Calculated properties

Within rigid-ion Morse (force field), tetragonal barium titanium oxide (remark: doubtful) is found to have a cell volume of 64.12 Å³, a number of formula units Z of 1 and a volume per atom of 12.82 Å³. Sr₂Re₂O₃N₃ (#166) was studied in r2SCAN meta-GGA, where its cell volume (hexagonal axes) equals 366.6 Å³, its number of formula units Z equals 3 and its volume per atom equals 12.22 Å³. Cu₂InSnSb₂ (#160) was studied in HISS (remark: doubtful: it relaxed to a cell whose proportions differ from the given one's by over 8%), where its cell volume (hexagonal axes, Z = 3) equals 411.6 Å³ and its volume per atom equals 22.86 Å³. NdBiO₂Cl₂ (#99) was studied in r²SCANh, where its cell volume (Z = 1) equals 111.4 Å³. Within r2SCAN meta-GGA, ScSbO₄ (#65) is found to have a cell volume of 142.3 Å³ and a number of atoms in the cell of 12. RbKNaSb (#164) was studied in HSEsol, where its cell volume (8 atoms) equals 306.5 Å³. Within r²SCAN+rVV10, MnPd₂Bi (#225) is found to have a cell volume of 281.1 Å³ and a number of formula units Z of 4. MgBeSi₂C₃ (#194) was studied in r2SCAN meta-GGA, where its cell volume equals 135.0 Å³ and its number of atoms in the cell equals 14. Within rev-vdW-DF2, BaPtSn (#187) is found to have a cell volume of 87.80 Å³, a number of atoms in the cell of 3 and a volume per atom of 29.27 Å³. Within r2SCAN meta-GGA, CsLiCu₂Br₄ (#23) is found to have a cell volume (16 atoms) of 516.9 Å³. BaCaBiBr (#166) was studied in DFT (PBEsol), where its cell volume (hexagonal axes, Z = 6) equals 916.5 Å³ and its volume per atom equals 38.19 Å³. BiSbSe₃ (#5) was studied in PET-OMAD-S (machine-learned potential), where its cell volume (20 atoms) equals 540.0 Å³ and its volume per atom equals 27.00 Å³. Within GFN1-xTB (tight binding), face-centered cubic platinum is found to have a cell volume of 69.13 Å³ and a number of atoms in the cell of 4. Mo₄GaAlC₂ (#187) was studied in r2SCAN meta-GGA, where its cell volume equals 105.8 Å³ and its number of formula units Z equals 1. Within r²SCAN+rVV10, Co3SbAs2 (Pnma) is found to have a cell volume of 340.8 Å³ and a number of formula units Z of 4. neodymium(III) carbodiimide (#12) was studied in r2SCAN meta-GGA, where its cell volume equals 311.7 Å³ and its number of formula units Z equals 2. Mn3Si4O12 (P4/nbm) was studied in r²SCAN+U+rVV10, where its cell volume equals 392.5 Å³, its number of formula units Z equals 2 and its volume per atom equals 10.33 Å³. Within PBEsol+D3(BJ)-ATM, CsAgMgTe₂ (#119) is found to have a cell volume of 300.8 Å³ and a number of formula units Z of 2. Hf2Cu2AlSiAs2 (P-4m2) was studied in r2SCAN meta-GGA, where its cell volume (Z = 1) equals 128.9 Å³ and its volume per atom equals 16.11 Å³. Within DFT-LDA, hexagonal cobaltous sulfide is found to have a cell volume (4 atoms) of 46.58 Å³. In₄GeSb₂Te (#121) was studied in DFT (PBEsol), where its cell volume (Z = 2) equals 535.3 Å³. Within SevenNet-l3i5 (machine-learned potential), Sc₂CaZrO₆ (#146) is found to have a cell volume (hexagonal axes, 30 atoms) of 386.4 Å³. CaZnO₂ (#152) was studied in DFT (PBEsol), where its cell volume equals 163.3 Å³, its number of formula units Z equals 3 and its volume per atom equals 13.60 Å³. BaSiSe₃ (#12) was studied in DFT (PBEsol), where its cell volume (20 atoms) equals 553.9 Å³. Within r2SCAN meta-GGA, CaZnCN (#129) is found to have a cell volume (Z = 2) of 98.52 Å³. Within MS2, NiAs-type MgTe (P63/mmc) is found to have a cell volume of 103.5 Å³ and a number of atoms in the cell of 4. InTlS₂-III was studied in PET-OMAD-S (machine-learned potential), where its cell volume (8 atoms) equals 186.5 Å³ and its volume per atom equals 23.32 Å³. CaCdAgIn (F-43m) was studied in MS1, where its cell volume equals 362.7 Å³ and its number of formula units Z equals 4. Within r²SCAN+rVV10, Rh₂CuAl₃ (#10) is found to have a cell volume of 78.56 Å³ and a number of formula units Z of 1. Within r2SCAN meta-GGA, NbPt₃ (#139) is found to have a cell volume (8 atoms) of 125.3 Å³. Within DFT (PBEsol), ScRuCoP2 (I-4m2) is found to have a cell volume (Z = 2) of 134.1 Å³. Within DFT (PBE), Y2As (P-3m1) is found to have a cell volume (3 atoms) of 88.83 Å³ and a volume per atom of 29.61 Å³.